First-principles data

r2SCAN with HSE06 band edges gives interstitial H in ZnWO3F2 (Cmcm) a 0–0 transition energy for hole capture starting from charge state 0 of 4.08 eV, a reorganization energy for hole capture by the q = 0 defect of 0.93 eV, an average vibrational quantum for hole capture by a center of charge 0 of 95 meV, a Huang–Rhys factor S (lower bound, hole capture, q = 0) of 9.8, a classical barrier ΔE_b for non-radiative hole capture in the 0 charge state of 2.67 eV and a PL peak position for radiative hole capture by the 0 charge state of 3.15 eV. rev-vdW-DF2 predicts that Cs₂ZnGe₃Se₈ (#19) has a formation energy of -0.64 eV per atom. vdW-DF-cx gives Ba₃CaHf₂O₈ (#164) a calculated smallest valence-to-conduction band gap at the same k-point of 3.799 eV. r²SCAN gives W2SO5 (P4mm) (+0.5% biaxial strain in the (110) plane) a mean atomic volume of 18.2 Å^3/atom. r²SCAN predicts that SrIrGa (#129) has a mean atomic volume of 23.8 Å^3/atom. HSE predicts that Ti-site Al (Al_Ti) in Hf₃TiO₈ (#2) has an ε(+1/-1) − E_v of 1.01 eV and an E_c − ε(+1/-1) of 3.67 eV. r2SCAN+rVV10 predicts that P3₁21 GeO₂ (10-11) with an Im-3m V (110) overlayer has a shortest interatomic distance across the interface of 2.01 Å and an interfacial dipole shift of 0.92 eV. r²SCAN gives SrCaCu₂F₈ (#82) a VB effective density of states at 300 K of 2.5e+21 per cm³, a separation of the two highest valence bands in the VBM spin channel of 0.00 eV and an absolute VBM↑–VBM↓ separation of 0.24 eV. r2SCAN+rVV10 gives CsLaGeI₆ (#149) a mean atomic volume of 49.0 Å^3/atom. r²SCAN gives Si2BP (R3m) a mean atomic volume of 15.8 Å^3/atom. r²SCAN predicts that AgZn₅Al₂ (#55) has a C_abs/V of a small sphere in water (400–700 nm) of 8.7 μm²/μm³ and a C_abs/V of a small sphere in water (700–1350 nm) of 0.74 μm²/μm³. r²SCAN predicts that BaYMn2O5 (P4/mmm) has a T_N of 474 K and a fastest spin-wave speed of 28 km s⁻¹. GGA-PBEsol predicts that IrCo₂Al (110) (#123) (7.4-Å-thick slab) has a work function Φ of 5.02 eV. r2SCAN+rVV10 gives Y₃AuSe₂ (#71) a dip position in the reflection spectrum of 410 nm and a dip reflectance of 24 %. r²SCAN gives Ta₁₄AuS₂ (10-11) (#148) (a half layer of Au termination above Ta) a mean tensile surface stress (τ_11 + τ_22)/2 of 2.8 N/m. r²SCAN predicts that BiAl₂Se₄ (100) (#126) has a surface energy γ of 0.24 J/m2.